With r²SCAN+rVV10, we obtain for CaCdTe₂ (space group R3̄m) a unit cell volume (hexagonal axes, 12 atoms) of 359.6 Å³.

Calculations on WCu₂ (space group P6/mmm) with EAM (force field) yield a unit cell volume of 40.97 Å³ and a number of atoms in the cell of 3.

Calculations on LuOCl (space group P4/nmm) with HSE06 yield a unit cell volume of 112.3 Å³ and a number of formula units Z of 2.

Calculations on Mo4RuRh7Co4 (space group Fmm2) with HSE06 yield a unit cell volume of 828.3 Å³ and a number of atoms in the cell of 64.

Calculations on TlPt₂Se₃ (space group P3̄m1) with r2SCAN yield a unit cell volume of 290.5 Å³ and a number of atoms in the cell of 12.

Calculations on AgAlTeSe (space group Cc) with r²SCAN+rVV10 yield a unit cell volume of 434.2 Å³, a number of atoms in the cell of 16 and a volume per atom of 27.14 Å³.

Calculations on SrBi₂O₄ (space group R3̄m) with LDA yield a unit cell volume (hexagonal axes) of 387.1 Å³ and a number of formula units Z of 3.

Calculations on Ta₂MoWSi₂C₆ (space group Cm) with r2SCAN yield a unit cell volume of 297.0 Å³, a number of formula units Z of 2 and a volume per atom of 12.38 Å³.

With r2SCAN, we obtain for Cu₂ZnO₄ (space group I4₁/a) a unit cell volume of 285.0 Å³ and a number of atoms in the cell of 28.

With RPBE, we obtain for RuIrCuAl (space group P4mm) a unit cell volume (4 atoms) of 54.89 Å³.

With r²SCAN+rVV10, we obtain for Li₂MgAs₂ (space group R3̄m) a unit cell volume (hexagonal axes) of 258.6 Å³ and a number of atoms in the cell of 15.

With r²SCAN+D4, we obtain for A15 Nb₃Ge (space group Pm3̄n) a unit cell volume of 135.6 Å³ and a number of formula units Z of 2.